r²SCAN+rVV10 run on Cs6PdSb2 (R-3m) finished: interband ε2 (3 eV) = 8.7, interband ε2 (5 eV) = 3.5
r²SCAN+rVV10 with HSE06 band edges run on BaAg2GeSe4 (I222), interstitial H, in the growth that favours it most finished: formation energy with Fermi level at valence band top (charge +1) = 1.82 eV, formation energy with Fermi level at valence band top (charge 0) = 1.83 eV, formation energy with Fermi level at valence band top (charge -1) = 1.86 eV
DFT-PBEsol run on Cs2NbI6 (Fm-3m), +2.4% biaxial strain in the (110) plane finished: volume = 42.0 Å³ per atom
hybrid DFT (HSE06) run on Ca5Ga2As6 (Pbam), sulfur-for-arsenic substitution, site multiplicity 4, Wyckoff letter h, frac. coords 0.16 0.1 0.5 (remark: further charges may be stable) finished: transition level above valence band (+1/-1) = 0.60 eV, transition level below conduction band (+1/-1) = 0.10 eV
DFT (r2SCAN) run on Ni3Pt (I4/mmm), (101)-oriented surface, terminated by a half layer of Ni over Ni and Pt finished: tensile surface stress averaged over directions = 1.0 N/m
DFT (r2SCAN) run on La2CuRuO6 (C2/m) finished: site moments (Cu) = 0.51 μB, site moments (Ru) = 1.29 μB
r²SCAN+rVV10 run on C14H13NO4 (Pc) finished: mean Bader charge (C) = 0.37 e, mean Bader charge (H) = 0.07 e, mean Bader charge (O) = -1.19 e, mean Bader charge (N) = -1.28 e
hybrid DFT (HSE06) run on ZnGeTeO6 (P312) finished: theoretical band gap = 3.93 eV